- Fe2As (P4/nmm): PBEsol volume of the conventional unit cell 74.47 Å³, number of atoms in the cell 6, volume per atom 12.41 Å³
- Cr5Si3 (I4/mcm): PBE+D3 volume of the conventional unit cell 365.1 Å³, number of atoms in the cell 32
- chalcopyrite AgAlTe2: r²SCAN+rVV10 volume of the conventional unit cell 483.7 Å³, number of atoms in the cell 16, volume per atom 30.23 Å³
- Sc5GaN6 (P4/mmm): TPSS volume of the conventional unit cell (Z = 1) 134.8 Å³
- InS (C2/m): PET-OMat-S+D3(BJ) (machine-learned potential) volume of the conventional unit cell (8 atoms) 179.6 Å³
- triclinic MnVO3 (manganese vanadium oxide) (P-1): r²SCAN+U volume of the conventional unit cell (10 atoms) 106.1 Å³, volume per atom 10.61 Å³
- Cu3Al3SeS5 (P31m): PET-OMat-S (machine-learned potential) volume of the conventional unit cell 233.2 Å³, number of atoms in the cell 12
- B4N2PSb (Cm): PET-OMat-S (machine-learned potential) volume of the conventional unit cell (Z = 2) 183.7 Å³
- trigonal InGaPSb (P3m1): PBE volume of the conventional unit cell (4 atoms) 113.3 Å³
- trigonal HfSiCSn (P3m1): PET-MAD-S 1.6 (machine-learned potential) volume of the conventional unit cell 151.0 Å³, number of formula units Z 2
- orthorhombic Sr-Ag-Ga compound Sr4Ag3Ga (Pmm2): PET-MAD-S 1.6 (machine-learned potential) volume of the conventional unit cell 251.9 Å³, number of atoms in the cell 8
- triclinic SnSe2 (tin selenide) (P-1): r²SCAN+rVV10 volume of the conventional unit cell 400.2 Å³, number of formula units Z 5, volume per atom 26.68 Å³